Calculations on Ba16Zr7VO32 in P4/mmm, No. 123 with r2SCAN0 yield a volume per atom of 16.5 Å^3/atom.
With r²SCAN, we obtain for AgNi2VSe4 in P-42m, No. 111 a volume per atom of 23.0 Å^3/atom.